Calculated properties

| Crystal | Symmetry | Case | measured | Functional | Remark | Result |
|---|---|---|---|---|---|---|
| orthorhombic CsKZnPb | Ama2 | - | - | PBEsol | without LO-TO splitting | maximum zone-center phonon frequency (no LO-TO splitting) 206 cm^-1 |
| single-layer GeS on a Ti(10-10) electrode | - | - | - | r2SCAN+rVV10 | the sheet didn't stay whole | ideal work of separation (unrelaxed) 3.87 J/m2; interlayer distance 1.37 Å; contact work function 3.94 eV; ΔE_vac on adding the sheet 0.400 eV |
| rhombohedral Mg2Hg3S4Te | R3m | - | - | r2SCAN | - | density ρ 5.632 g/cm^3; average nearest-neighbor distance ⟨dNN⟩ 2.551 Å; cell parameter a 4.228 Å; c lattice constant 51.77 Å; average of the 4 shortest interatomic distances from the Hg site 2.577 Å |
| orthorhombic Mg14ZnNiO16 | Pmmm | - | - | r2SCAN+U | - | phonon cutoff frequency 691 cm^-1; frequency of the highest longitudinal optical (LO) mode at the Γ point 687 cm^-1; first moment of the normalized phonon density of states 388 cm^-1; Debye temperature from the first moment of the phonon density of states 745 K; widest phononic band gap 0 cm^-1; zero-point vibrational energy 72.2 meV per atom |
| cubic NaMoGa2F6 | Fm-3m | - | - | HSE06 | - | net magnetization 0.30 Bohr magnetons per atom |
| hexagonal YRh2Ga3 | P6/mmm | - | - | r2SCAN | - | shortest Rh–Ga distance 2.56 Å; shortest Y–Rh distance 3.09 Å |
| cubic Ir2FeGa | Fm-3m | - | - | r2SCAN | - | partial DOS of Ir 5d states at EF per eV and Ir atom 0.38; partial DOS of Fe 3d states at EF per eV and Fe atom 1.09; partial DOS of Ga 4s states at EF per eV and Ga atom 0.019; partial DOS of Ga 4p states at EF per eV and Ga atom 0.10 |
| monoclinic SrAg2S2 | C2/c | - | - | HSE06 | - | calculated Eg (direct) 1.842 eV |
| orthorhombic Cs3TaTe4 | Pnma | temperature: 300 | - | Boltzmann equation in r2SCAN+rVV10 | - | orientation-averaged phonon thermal conductivity at room temperature from r²SCAN Boltzmann transport calculations 0.16 W/m-K; minimum principal component of κph(300 K) from the BTE at the r²SCAN level 0.15 W/m-K; max/min LTC anisotropy at room temperature (DFT-r2SCAN + BTE) 1.19; mean phonon Γ/ω (r2SCAN+vdW, 300 K) 7.1 %; proportion of κ_lat due to interband phonon tunnelling at room temperature (r2SCAN with vdW interactions) 62 % |
| Pr2(HPO3)3·H2O | P21/c | Mg on Pr's site, site 4e at 0.32 0.08 0.27 | - | r2SCAN with HSE06 band edges | further charges may be stable; 4f levels left out | (-1/0) thermodynamic transition level above the valence band edge 1.76 eV; (-1/0) thermodynamic transition level below the conduction band edge 5.67 eV |
| monoclinic C18H5 | P2/m | - | - | HSE06 | - | calculated smallest direct band-gap energy Eg,dir 0.92 eV |
| monoclinic SrHfNbVO8 | Cm | - | - | HSE06 | - | density ρ 4.586 g/cm^3; average nearest-neighbor distance ⟨dNN⟩ 1.839 Å; cell parameter a 9.021 Å; unit-cell parameter b 5.893 Å; c lattice constant 7.328 Å; β angle of the conventional unit cell 89.45 degrees |
| monoclinic Y4C7 | P2_1/c | nitrogen-on-carbon substitution, Wyckoff 2a (0, 0, 0), at the chemical potential limit that most favors the defect | - | r2SCAN with HSE06 band edges | Its formation energy is below zero at every Fermi level, so either the crystal takes up this defect in bulk, or a competing phase that would limit it isn't listed | defect formation energy at mid-gap -0.55 eV |
| B4C(010) [Cm]/InGaSb2(100) [P-4m2] [zincblende (110)] heterointerface | - | - | - | r2SCAN+rVV10 with HSE06 band edges | - | valence-band edge of the film above that of the substrate -1.80 eV; conduction-band edge of the film above that of the substrate 1.87 eV |
| rhombohedral IrPt2Sn4 | R-3m | - | - | r2SCAN | - | shortest Pt–Sn distance 2.65 Å; shortest Ir–Sn distance 2.74 Å |
| tetragonal ZrV4Mn5 | P4/mmm | - | - | r2SCAN | - | ratio of absorption cross-section to particle volume for a small sphere suspended in water at wavelengths of 400 to 700 nm 11 μm²/μm³; ratio of absorption cross-section to particle volume for a small sphere suspended in water at wavelengths of 700 to 1350 nm 5.8 μm²/μm³ |
| Sn5SbTe4 | I4/m | - | - | r2SCAN+rVV10 | - | Vzz at the Sb nucleus 7.40 ×10²¹ V/m²; EFG asymmetry parameter η at the Sb site 0.00; unsigned quadrupole coupling constant (QCC) of Sb 97.1 MHz; highest Sb NQR frequency 29.1 MHz; Vzz at the Te nucleus 2.56 ×10²¹ V/m²; EFG asymmetry parameter η at the Te site 0.71 |
| YGe | Pnma | (100) surface, 15.8 Å film | - | LDA | - | average DOS within approximately ±0.2 eV of the Fermi level 0.629 states/eV per atom |
| orthorhombic CdBe2Se3 | Fdd2 | - | - | r2SCAN | - | K0 67 GPa |
| Ti4Fe4CoIr3In4 | P-43m | - | - | OFR2 | - | calculated E_gap 0.00 eV |
| monoclinic K2NbI4Br2 | C2/m | - | - | r2SCAN+rVV10 | - | antiferromagnetic ordering temperature 16 K; mean-field estimate of the ordering temperature 23 K; paramagnetic Curie temperature θp -17 K; magnon energy bandwidth 13 meV; maximum magnon velocity v_max 9.6 km s⁻¹; spin-wave velocity along the slowest direction 3.1 km s⁻¹ |
| orthorhombic CaSnN2 | Pna2_1 | - | - | r2SCAN shifted to the HSE06 gap | - | calculated excess of the optical onset over the energy gap 0.05 eV; photon energy at which the direct absorption coefficient reaches 10 μm⁻¹ 3.33 eV; direct contribution to the absorption coefficient at 589 nm 0.00 per μm; photovoltaic efficiency limit of a 0.5 μm film from direct optical transitions 11.4 % |
| trigonal Sc3AgIr2 | P-3m1 | - | - | WC | doubtful: it includes the strain energy of another functional's geometry | ΔE_mix vs. Pm-3m ScIr and Pm-3m ScAg -8.708 meV per atom |
| orthorhombic CaYAgTe2S | Cmcm | - | - | r2SCAN+rVV10 | - | convex hull distance ΔE_hull 92 meV per atom; cohesive energy 4.45 eV/atom; density ρ 5.53 g/cm^3; formation enthalpy with spin-orbit coupling -1.473 eV/atom |
| Co3U2O8 | Pnnm | - | - | r2SCAN+U | - | convex hull distance ΔE_hull 19 meV per atom; density ρ 7.99 g/cm^3 |
| rhombohedral LaRhF6 | R-3 | - | - | HSE06 | - | calculated smallest direct band-gap energy Eg,dir 4.54 eV; calculated electronic band gap Eg with SOC included 4.37 eV; calculated direct band gap with SOC 4.45 eV |
| tetragonal Pd15CuIn4 | P4/mmm | - | - | r2SCAN | - | partial DOS of Pd 4d states at EF per eV and Pd atom 0.71; partial DOS of Cu 3d states at EF per eV and Cu atom 0.16; partial DOS of In 5s states at EF per eV and In atom 0.15; partial DOS of In 5p states at EF per eV and In atom 0.14 |
| orthorhombic Ba4RhSbO8 | Cmmm | - | - | HSE06+SOC | - | Seebeck coefficient S of the undoped material at 900 K -841 μV/K |
| rhombohedral RuRh4 | R-3m | - | Rh0.8Ru0.2 (alloy, Fm-3m): Debye temperature 454.7 K (calorimetric, from 1.4 to 4.2 K data, low-temperature specific heat) | r2SCAN | metallic, and in good metals electrons carry most of the heat | B/G ratio 1.69; longitudinal sound velocity 6.49 km s⁻¹; transverse speed of sound 3.74 km s⁻¹; average speed of sound 4.15 km s⁻¹; θ_Debye 517 K; κ_min 1.4 W/m-K |
| AlSb(110) [F-43m] on top of CrSi2(10-10) [P6_222] | - | - | - | r2SCAN+rVV10 | - | minimum interfacial distance 2.60 Å |
| orthorhombic PuWC2 (001) surface | Pnma | top layer C, then W | - | r2SCAN | - | surface energy σ 1.99 J/m2 |
| monoclinic K2CaZn2Te4 | C2/m | - | - | LDA | - | volume 30.0 Å3/atom |